Task: estimate the r2SCAN with HSE06 band edges result for a Be-on-Al substitution in aluminium arsenide (AlAs) (optimal growth conditions for forming the defect).
Answer: formation energy with Fermi level at valence band top (charge 0) 1.06 eV and formation energy with Fermi level at valence band top (charge -1) 1.16 eV

Task: estimate the DFT (r2SCAN) result for monoclinic AlZn3Y2 (#8).
Answer: density of states within about 0.2 eV of the Fermi level 0.480 states/eV per atom, Drude plasma energy (mean over directions) 3.431 eV and resistivity times mean free path, ρλ (mean over directions) 19.48 10⁻¹⁶ Ω m²

Task: estimate the DFT (r2SCAN) result for orthorhombic Nb3CSb (#63).
Answer: states at the Fermi level per eV per atom of its element (Nb 4d) 0.70, states at the Fermi level per eV per atom of its element (C 2p) 0.10, states at the Fermi level per eV per atom of its element (Sb 5s) 0.027 and states at the Fermi level per eV per atom of its element (Sb 5p) 0.13

Task: estimate the r2SCAN with spin–orbit coupling result for orthorhombic TiTl2O3 (#62).
Answer: valence spin splitting 0.00 meV, valence spin splitting coefficient α 0.00 eV Å, conduction spin splitting 0.00 meV and conduction spin splitting coefficient α 0.00 eV Å

Task: estimate the DFT (r2SCAN) result for tetragonal AlZnAu2Ba (#119).
Answer: electrons per atom (filled shells, Al 3p) 2.7 and band centre from the Fermi level (filled shells, Al 3p) -3.04 eV

Task: estimate the hybrid DFT (HSE06) result for Li3VS4 (P-43m).
Answer: calculated least direct gap 3.26 eV and calculated band gap with spin-orbit coupling 2.98 eV

Q: What does DFT (r2SCAN) give for rhombohedral Zn3HgMgS5 (#160)?
A: The formation energy is -0.95 eV per atom.

Task: estimate the r2SCAN+rVV10 result for cubic BaF2 (111) with a hexagonal Zr5Al3C (0001) overlayer.
Answer: shortest distance across 2.15 Å and interface dipole 1.72 eV

Task: estimate the DD-RSH-CAM result for an O vacancy defect in orthorhombic PtOF2 (#29) (remark: further charges may be stable).
Answer: transition level above valence band (+1/0) 0.48 eV, transition level below conduction band (+1/0) 3.14 eV, transition level above valence band (0/-1) 1.86 eV, transition level below conduction band (0/-1) 1.76 eV, transition level above valence band (-1/-2) 3.39 eV and transition level below conduction band (-1/-2) 0.22 eV

Task: estimate the DFT (r2SCAN) result for tetragonal Zn2Rh3Mo (#123).
Answer: width of hyperbolic range 0.00 eV and mean interband ε2 from 800 to 2500 nm 39

Q: What does DFT (r2SCAN) give for Zr3Rh9Sn3Si2 (P-62m)?
A: The mean interband ε2 from 800 to 2500 nm is 30.

Task: estimate the r2SCAN+rVV10 and HSE06 result for triclinic C14H8CuF4N4O4 (#2).
Answer: strongest infrared line 3278 cm-1, strongest infrared line's intensity 3232 km/mol, total infrared intensity 11747 km/mol and highest polar longitudinal frequency 3312 cm-1

Task: estimate the hybrid DFT (HSE06) result for rhombohedral V3NaCl8 (#166).
Answer: calculated gap of one spin 5.87 eV

Q: What does r2SCAN+rVV10 give for glassy Hf0.77Al0.15Zr0.08O1.925 (remark: a learned potential made the glass)?
A: The Cahill-Pohl minimum thermal conductivity at 300 K is 0.94 W/(m K), the Cahill-Pohl minimum thermal conductivity at high temperature is 1.0 W/(m K), the longitudinal speed of sound is 4.81 km/s and the transverse speed of sound is 2.55 km/s.

Task: estimate the DFT (LDA) result for tetragonal Tl2SCl4Br2 (#139) (remark: doubtful).
Answer: hole mass (harmonic mean over directions) 0.803 m_e

Task: estimate the DFT (r2SCAN) result for Mn6AlSi (P4/mmm).
Answer: shear modulus 80.0 GPa, Young's modulus 192 GPa, Poisson ratio 0.20, density 6.11 g/cm³, hydrostatic bulk modulus 106 GPa and universal anisotropy index 0.82